Computed values

formula & symmetry & theory & result \\
\hline
rhombohedral LaCuSi2 & #166 & DFT (PBEsol) & unit cell volume (hexagonal axes, 12 atoms) 221.2 Å³ \\
Si2TeS3 & C2 & DFT (PBEsol) & volume of the unit cell 297.2 Å³; number of formula units Z 2 \\
rhombohedral ScAl3N4 & #160 & PET-MAD-S 1.6+D3(BJ) (machine-learned potential) & cell volume (hexagonal axes) 270.9 Å³; number of atoms in the cell 24 \\
rhombohedral Nb2N & #166 & HISS & conventional cell volume (hexagonal axes, 9 atoms) 119.3 Å³; volume per atom 13.26 Å³ \\